DFT-r2SCAN run on Mn2Ni2SbTe in F-43m (remark: with spin-orbit coupling) finished: energy above competing phases = 41 meV/atom
r²SCAN+D3(BJ) run on CaAgSeCl in R-3m, +3% (0001) biaxial strain (remark: without LO-TO splitting) finished: highest zone-center phonon = 245 cm-1